Simulation summary

Formula  Symmetry  Case  Method  Result
rhombohedral Nb$_2$Mn$_3$Pt  R-3m  Ag$_{\mathrm{Pt}}$, 1 in every 4 substituted  r2SCAN+rVV10  density of electronic states g(E) within roughly 0.4 eV on either side of the Fermi level 0.951 states/eV per atom
monoclinic PbGe$_5$  Cm  -  r²SCAN  density of electronic states g(E) within roughly 0.4 eV on either side of the Fermi level 0.106 states/eV per atom; maximum phonon frequency at Γ (simulation cell) 267.7 cm^-1
monoclinic La$_4$FeCuCo$_2$Ge$_8$  Cm  5 GPa  r2SCAN+rVV10+SOC  density of electronic states g(E) within roughly 0.4 eV on either side of the Fermi level 0.492 states/eV per atom
trigonal Ta$_2$V$_2$CN$_3$  P3m1  neutral H$_{\mathrm{i}}$, supercell size: 32 atoms  r2SCAN+D3(BJ)  density of electronic states g(E) within roughly 0.4 eV on either side of the Fermi level 0.567 states/eV per atom
tetragonal MgTiGa$_2$  P4/mmm  Cd$_{\mathrm{Mg}}$, 1 in every 8 substituted  optB88-vdW  density of electronic states g(E) within roughly 0.4 eV on either side of the Fermi level 0.403 states/eV per atom
orthorhombic TiNb$_5$Co$_6$  Immm  -  GGA-PBEsol  density of electronic states g(E) within roughly 0.4 eV on either side of the Fermi level 0.942 states/eV per atom
YbPtSb  F-43m  -  HISS  density of electronic states g(E) within roughly 0.4 eV on either side of the Fermi level 0.776 states/eV per atom
Ni2ZnHgGa2  P-4m2  2 + 2 superlattice  GGA-PBEsol  density of electronic states g(E) within roughly 0.4 eV on either side of the Fermi level 0.418 states/eV per atom
Ti3NbC2N2  Pm  neutral Nb-on-Ti antisite (site 2 of 4), 32-atom cell  GGA-PBEsol  density of electronic states g(E) within roughly 0.4 eV on either side of the Fermi level 0.349 states/eV per atom
hexagonal Ti$_4$ZnInO$_2$  P-6m2  -  GGA-PBEsol  density of electronic states g(E) within roughly 0.4 eV on either side of the Fermi level 0.648 states/eV per atom
full-Heusler Co$_2$FeAl  -  Li$_{\mathrm{Fe}}$, 1 in every 8 substituted  MVS  density of electronic states g(E) within roughly 0.4 eV on either side of the Fermi level 0.632 states/eV per atom; spin polarization around the Fermi energy -45.27 %; total spin moment per cell 38.97 μ_B; maximum local spin moment 2.967 μ_B
cubic Pt$_6$CuSb  Fm-3m  Ge$_{\mathrm{Sb}}$, 1 in every 4 substituted  GAM  density of electronic states g(E) within roughly 0.4 eV on either side of the Fermi level 0.761 states/eV per atom
monoclinic Co$_4$In$_3$Sn$_3$  P2/c  -  HISS  density of electronic states g(E) within roughly 0.4 eV on either side of the Fermi level 0.363 states/eV per atom
Zr2PtNiSi4  Cmc21  Cmc21 order with 50% unlike pairs  revTPSS  density of electronic states g(E) within roughly 0.4 eV on either side of the Fermi level 0.490 states/eV per atom
tetragonal Au$_5$SiSb  P4/mmm  neutral Au$_{\mathrm{Si}}$, supercell size: 28 atoms  r²SCAN  density of electronic states g(E) within roughly 0.4 eV on either side of the Fermi level 0.284 states/eV per atom
hexagonal CuCo$_5$Ge$_3$  P6$_3$/mcm  -  EV93  density of electronic states g(E) within roughly 0.4 eV on either side of the Fermi level 0.786 states/eV per atom; spin polarization around the Fermi energy -20.43 %; maximum local spin moment 0.921 μ_B
orthorhombic MgNi$_2$O$_5$  Cmcm  ferromagnetic (110) sheets with alternating magnetization  r²SCAN  density of electronic states g(E) within roughly 0.4 eV on either side of the Fermi level 0.269 states/eV per atom; maximum local spin moment 1.212 μ_B; energy with respect to the ferromagnetically initialized state -2.72 meV per Ni atom
L12 CrPt3  Pm-3m  Cd substituting for Pt, 1 in 24  HSE  density of electronic states g(E) within roughly 0.4 eV on either side of the Fermi level 0.645 states/eV per atom; spin polarization around the Fermi energy 27.29 %; total spin moment per cell 26.07 μ_B; maximum local spin moment 3.483 μ_B
tetragonal TiPd$_{12}$Sn$_3$  P4/mmm  -  DFT-LDA  density of electronic states g(E) within roughly 0.4 eV on either side of the Fermi level 0.346 states/eV per atom
Pt2AgSe4  I41/amd  Ir substituting for Pt, 1 in 8  GGA-PBEsol  density of electronic states g(E) within roughly 0.4 eV on either side of the Fermi level 0.402 states/eV per atom
CuAl2-type iron digermanide  -  Sb$_{\mathrm{Fe}}$, 1 in every 8 substituted  GGA-PBEsol  density of electronic states g(E) within roughly 0.4 eV on either side of the Fermi level 0.587 states/eV per atom; spin polarization around the Fermi energy -17.71 %; total spin moment per cell 5.116 μ_B; maximum local spin moment 1.576 μ_B
tetragonal YRe$_4$Si$_2$  P4$_2$/mnm  -  SG4  density of electronic states g(E) within roughly 0.4 eV on either side of the Fermi level 0.483 states/eV per atom
trigonal NbW$_3$S$_7$Te  P3m1  -  HSE06+D3(BJ)  density of electronic states g(E) within roughly 0.4 eV on either side of the Fermi level 0.173 states/eV per atom
hexagonal HfWRuC  P-6m2  neutral C$_{\mathrm{i}}$, supercell size: 32 atoms  TASK  density of electronic states g(E) within roughly 0.4 eV on either side of the Fermi level 0.458 states/eV per atom
orthorhombic titanium monotelluride  Pnma  -  LDA+SOC  density of electronic states g(E) within roughly 0.4 eV on either side of the Fermi level 0.755 states/eV per atom
orthorhombic Pt$_5$Al$_6$  Immm  -  TM  density of electronic states g(E) within roughly 0.4 eV on either side of the Fermi level 0.314 states/eV per atom
Ba3ScRu2O9  P-3m1  -  r²SCAN  density of electronic states g(E) within roughly 0.4 eV on either side of the Fermi level 0.467 states/eV per atom; maximum local spin moment 1.513 μ_B
tetragonal La$_2$Au$_3$GaAl$_4$  P-4m2  -  r2SCAN+SOC  density of electronic states g(E) within roughly 0.4 eV on either side of the Fermi level 0.416 states/eV per atom
trigonal TaSn$_4$S$_6$Se$_4$  P3m1  -  vdW-DF-cx  density of electronic states g(E) within roughly 0.4 eV on either side of the Fermi level 0.183 states/eV per atom
FeRh2Ge  I4/mmm  spins 120° spiral  GGA-PBEsol  density of electronic states g(E) within roughly 0.4 eV on either side of the Fermi level 0.949 states/eV per atom; maximum local spin moment 2.970 μ_B; ΔE vs. the FM-start solution 73.75 meV per Fe atom
orthorhombic Cr$_2$Pd$_3$Pt$_3$  Fmmm  ferromagnetic (100) sheets with alternating magnetization  r²SCAN  density of electronic states g(E) within roughly 0.4 eV on either side of the Fermi level 1.171 states/eV per atom; maximum local spin moment 3.288 μ_B
D023 titanium trialuminide  -  -  GGA-PBEsol  density of electronic states g(E) within roughly 0.4 eV on either side of the Fermi level 0.361 states/eV per atom